Computed values

Formula, Symmetry, Method, Wavelength (dip in reflectance) [nm], Reflectance (dip in reflectance) [%]
La3Ge7, Cmmm, DFT-r2SCAN, 480, 52